Computed values

| formula | space group | system | theory | result |
|---|---|---|---|---|
| ScGe₂ | Cmcm | - | DFT-r2SCAN | zero point swelling 0.54 % of volume; volume at 300 K 18.66 Å³/atom; density at 300 K 5.64 g/cm³; static bulk modulus 83 GPa; bulk modulus at 0 K 81 GPa; bulk modulus at 300 K 79 GPa |
| GeS₂ | I4̄2d | Rh dopant on a Ge site (Rh_Ge), 1 out of 10 | DFT-r2SCAN | substitution energy 1.98 eV |
| SnSi₆C₄Ge₃ | P1 | Al dopant on a Si site (Al_Si) (site 1 of 6), 1 out of 18 | DFT-HSE06 | substitution energy -1.83 eV |
| BaSrLa₄O₈ | Pmc2₁ | - | DFT-r2SCAN | quadrupole coupling size (Sr) 39.5 MHz; highest NQR line (Sr) 6.59 MHz |
| K₃Na₄Mn₁₂Ga₄As₁₂Te₄ | P3̄m1 | - | DFT-r2SCAN | shear modulus 19 GPa; Young's modulus 47 GPa |
| MoPt₂Au₂ | P3̄m1 | -1% uniaxial deformation along [11̄00] | HISS | calculated band gap 0.00 eV |
| diamond (C) | - | substitutional Au (Au_C) | DD-RSH-CAM | relaxation energy (electron capture at charge +1) 0.11 eV; mean phonon energy (electron capture at charge +1) 111 meV; emission width at 300 K (electron capture at charge +1) 0.26 eV |
| C₁₀H₁₀ClNO | P2₁ | - | r²SCAN+rVV10 | elastic constant (C44) 6.5 GPa; elastic constant (C55) 9.6 GPa; elastic constant (C66) 6.1 GPa; elastic constant (C15) -3.4 GPa; elastic constant (C25) 4.1 GPa; elastic constant (C35) -5.5 GPa |